Within rev-vdW-DF2, tetragonal Au$_{2}$Hf (space group I4/mmm) is found to have an a-axis lattice constant of 3.549 angstrom and a lattice constant c of 8.725 angstrom. Experimentally, it has a = 3.52 Å (MoSi2 type). Within r2SCAN+U, BaVOF4 (space group Fdd2) (at 300 K) is found to have a 3rd-order/2nd-order force ratio in percent for thermal displacements with classical statistics of 17, a percent 4-phonon contribution to τ⁻¹ of heat-carrying phonons of 21 and a percent of lattice heat conduction due to interband phonon tunneling of 41. the In$_{0.3125}$Al$_{0.4375}$Ga$_{0.25}$N/In$_{0.3125}$Al$_{0.6875}$N heterojunction grown on Mg$_{0.25}$Zn$_{0.75}$O(10$\bar{1}$0) was studied in HSE06+SOC, where its calculated band gap of In$_{0.3125}$Al$_{0.4375}$Ga$_{0.25}$N equals 2.857 eV and its calculated band gap of In$_{0.3125}$Al$_{0.6875}$N equals 2.994 eV. Remeika phase Sn$_{13}$Co$_{4}$Tb$_{3}$ was studied in r2SCAN meta-GGA, where its D(E$_{F}$) equals 0.35 per eV per atom.